Q: What does DFT-r2SCAN give for NbTa$_5$ [Cmmm, #65]?
A: The unscreened Drude plasma energy is 8.24 eV, the unscreened plasma energy (minimum over polarisation directions) is 7.90 eV, the ħω of the lowest plasmon is 22.32 eV, the −ε$_1$/ε$_2$ at 633 nm is 0.56, the solar absorptance of an opaque sample is 32 % and the daylight transmission at 10 nm thickness is 43 %.

Task: estimate the r2SCAN+rVV10 result for Cs2Mn3S4 [Ibam] (at 300 K).
Answer: κ$_L$ 1.9 W m⁻¹ K⁻¹, κ$_L$ (isotopically pure) 1.9 W m⁻¹ K⁻¹, lattice thermal conductivity at a grain size of 100 nm 1.4 W m⁻¹ K⁻¹, phonon thermal diffusivity 1.3 mm²/s, constant-volume heat capacity 1.50 MJ/(m³ K) and heat-capacity-weighted relative anharmonic linewidth (% of phonon frequency) 1.6

Q: What does r2SCAN+rVV10 give for InSb$_2$Se$_4$ [R$\bar{3}$m, #166]?
A: The cell volume per atom is 26.3 Å³/atom.

Q: What does r2SCAN shifted to the HSE06 gap give for BiSrO$_3$ [P2$_1$/c, #14]?
A: The calculated absorption onset relative to the band gap is 0.83 eV, the direct absorption onset at α = 10 μm⁻¹ is 2.07 eV, the direct-transition absorption coefficient α(589 nm) is 20 per μm and the photovoltaic efficiency limit of a 0.5 μm film from direct optical transitions is 11.3 %.

Q: What does r2SCAN+rVV10 give for Cs3U3NpS8 [R-3m]?
A: The cell volume per atom is 31.6 Å³/atom.

Q: What does r2SCAN+U shifted to the HSE06 gap give for Ni$_2$PbGeO$_6$ [R3, #146]?
A: The calculated absorption onset relative to the band gap is 0.29 eV, the direct absorption onset at α = 10 μm⁻¹ is 2.93 eV, the direct-transition absorption coefficient α(589 nm) is 1.8 per μm and the photovoltaic efficiency limit of a 0.5 μm film from direct optical transitions is 21.5 %.

Task: estimate the DFT-r2SCAN result for CoVAs [Pnma, #62] (at 300 kelvin).
Answer: κ$_L$ 16 W m⁻¹ K⁻¹, κ$_L$ (isotopically pure) 16 W m⁻¹ K⁻¹, lattice thermal conductivity at a grain size of 100 nm 10 W m⁻¹ K⁻¹, phonon thermal diffusivity 5.4 mm²/s, constant-volume heat capacity 2.91 MJ/(m³ K) and heat-capacity-weighted relative anharmonic linewidth (% of phonon frequency) 0.45

Task: estimate the r2SCAN+rVV10 result for tetragonal CoPt (001)/NaCl-type ThGe (100).
Answer: work per unit area to separate the interface into two free surfaces 3.37 J m⁻², smallest cross-interface atomic separation 2.46 Å and work function of CoPt minus that of ThGe 1.37 eV

Task: estimate the DFT-r2SCAN result for AgNaCs$_2$F$_6$ [Fm$\bar{3}$m, #225].
Answer: constant-volume specific heat capacity at 298 K 0.447 J/g·K

Task: estimate the evGW0@r2SCAN result for CdZn$_3$Ba$_2$O$_6$ [C2, #5].
Answer: calculated minimum vertical band gap 2.807 eV

Q: What does DFT-r2SCAN give for Ga$_3$InAg$_4$ [Imm2, #44]?
A: The average atomic basin volume of silver from Bader analysis is 19.4 Å^3, the average atomic basin volume of indium from Bader analysis is 20.2 Å^3 and the average atomic basin volume of gallium from Bader analysis is 17.2 Å^3.

Q: What does DFT-r2SCAN give for AlGd [Pbcm, #57]?
A: The formation energy from the elements is -0.45 eV/atom.

Task: estimate the r2SCAN+rVV10 result for tetragonal tin (100)/fluorite calcium fluoride (111) (remark: this method failed a lab check: work of separation).
Answer: work per unit area to separate the interface into two free surfaces 0.289 J m⁻²

Task: estimate the r2SCAN+rVV10 result for Mg$_3$Cs$_2$SiAs$_4$ [C222, #21].
Answer: formation energy relative to the convex hull 0.0 meV atom⁻¹, atomization energy per atom 3.14 eV/atom and density 3.96 g cm⁻³

Task: estimate the r2SCAN+U result for NpRbCl$_6$ [P$\bar{3}$1c, #163].
Answer: minimum Np–Cl interatomic distance 2.53 Å and minimum Rb–Cl interatomic distance 3.37 Å

Task: estimate the DFT-r2SCAN result for Al$_3$PdNb$_2$ [P6$_3$/mmc, #194].
Answer: imaginary part of the interband dielectric function at 3 eV 13 and imaginary part of the interband dielectric function at 5 eV 8.6

Q: What does DFT-r2SCAN give for WNi4P16 [C2/c]?
A: The plasma energy is 1.89 eV, the v$_F$,rms is 2.20 ×10⁵ m/s, the product of resistivity and mean free path is 34.0 ×10⁻¹⁶ Ω m², the lowest plasma frequency ω$_p$ is 1.35 eV, the highest plasma frequency ω$_p$ in any direction is 2.12 eV and the resistivity–mean free path product along the best axis is 27.0 ×10⁻¹⁶ Ω m².

Task: estimate the r2SCAN + spin-orbit coupling result for electrons in Ho2Mo2C3 [C2/m] (remark: The undoped crystal's own electrons and holes change the coefficient by 10 μV/K or more up to 10²¹ per cm³ at 300 K, up to 10²¹ at 600 K and up to 10²¹ at 900 K, and the second set's often at heavier doping and lower temperature too. Those values hang on the overlap, and on giving electrons and holes the same relaxation time. r2SCAN can close a real gap).
Answer: Seebeck coefficient at 300 K and a carrier concentration of 1e+18 cm⁻³ -10 uV/K, Seebeck coefficient at 300 K and a carrier concentration of 1e+19 cm⁻³ -10 uV/K, Seebeck coefficient at 300 K and a carrier concentration of 1e+20 cm⁻³ -11 uV/K and Seebeck coefficient at 300 K and a carrier concentration of 1e+21 cm⁻³ -12 uV/K

Q: What does DFT-HSE06 give for RhSr$_2$O$_3$ [Immm, #71]?
A: The calculated min. direct gap is 1.37 eV.

Q: What does DFT-r2SCAN give for BiAlMg$_6$ [Amm2, #38]?
A: The Fermi-level DOS projected onto Al 3p orbitals (per eV per Al atom) is 0.34, the Fermi-level DOS projected onto Bi 6s orbitals (per eV per Bi atom) is 0.033 and the Fermi-level DOS projected onto Bi 6p orbitals (per eV per Bi atom) is 0.19.

Q: What does DFT-r2SCAN give for TiZrSe$_3$ [C2/m, #12]?
A: The ρλ along the worst axis is 64.1 ×10⁻¹⁶ Ω m².

Task: estimate the DFT-r2SCAN result for Al$_{20}$V$_2$Th [Fd$\bar{3}$m, #227] (remark: metallic, and in good metals electrons carry most of the heat).
Answer: K/μ 1.44, longitudinal wave velocity 7.21 km/s, transverse elastic wave velocity v$_t$ 4.33 km/s, Debye-averaged speed of sound 4.79 km/s, Debye temperature 561 K and amorphous limit of the lattice thermal conductivity 1.4 W m⁻¹ K⁻¹

Task: estimate the DFT-PBEsol result for VRuCoIn [P4mm].
Answer: total magnetic moment per atom 0.24 μB per atom

Q: What does PET-OMAD-S (machine-learned potential) give for Ag$_6$AsPS$_6$ [R3, #146]?
A: The cell volume per atom is 20.2 Å³/atom.

Task: estimate the r2SCAN with HSE06 band edges result for crystalline Nb3Al on amorphous HfO2 with 4.5 O/nm² between them (remark: a learned potential made the glass; doubtful).
Answer: Schottky barrier to the valence band 4.003 eV

Task: estimate the r2SCAN + spin-orbit coupling result for p-type conduction in Al$_3$GaN$_4$ [Pmn2$_1$, #31].
Answer: Seebeck coefficient at 900 K and a carrier concentration of 1e+18 cm⁻³ 777 uV/K, Seebeck coefficient at 900 K and a carrier concentration of 1e+19 cm⁻³ 579 uV/K, Seebeck coefficient at 900 K and a carrier concentration of 1e+20 cm⁻³ 384 uV/K and Seebeck coefficient at 900 K and a carrier concentration of 1e+21 cm⁻³ 209 uV/K

Q: What does DFT-r2SCAN give for IrCa$_2$N$_2$ [I4/mmm, #139]?
A: The unscreened Drude plasma energy is 1.94 eV, the unscreened plasma energy (minimum over polarisation directions) is 1.75 eV, the ħω of the lowest plasmon is 1.42 eV, the width of the transparency window above the plasmon is 0.00 eV, the solar absorptance of an opaque sample is 60 % and the daylight transmission at 10 nm thickness is 35 %.

Q: What does r2SCAN+rVV10 give for Y$_4$TeSe$_5$ [C2/m, #12]?
A: The VB1–VB2 splitting is 0.13 eV.

Q: What does r2SCAN+rVV10 give for a (110)-oriented surface of POBr$_2$F [Pnma, #62]?
A: The surface energy per unit area is 0.12 J m⁻².

Task: estimate the DFT-r2SCAN result for MnCoNaGeO$_6$ [P312, #149] (temperature: 300) (remark: without scattering by spins).
Answer: max. principal κ$_L$ (300 K, BTE, r2SCAN) 19.59 W m⁻¹ K⁻¹, mean κ$_{lat}$ at 300 K with no phonon–isotope scattering (r2SCAN phonon BTE) 13.74 W m⁻¹ K⁻¹, lattice thermal conductivity κ$_a$ at 300 K from r2SCAN BTE calculations 19.59 W m⁻¹ K⁻¹, lattice thermal conductivity along the b axis at 300 K (BTE, r2SCAN) 19.59 W m⁻¹ K⁻¹ and c-axis lattice thermal conductivity at 300 K from the Boltzmann transport equation with r2SCAN 1.41 W m⁻¹ K⁻¹

Task: estimate the DFT-r2SCAN result for TiHfCa$_2$O$_6$ [I4/m, #87] (+0.8% [100] uniaxial strain).
Answer: E$_{strained}$ − E$_{unstrained}$ 0.474 meV atom⁻¹ and σ$_{uniaxial}$ (tensile > 0) 1.790 GPa

Task: estimate the r2SCAN+rVV10 result for Sr5Cd2Sb5F [Cmcm].
Answer: average Sr Bader charge 1.44 e, average Cd Bader charge 0.12 e, average Sb Bader charge -1.31 e and average F Bader charge -0.90 e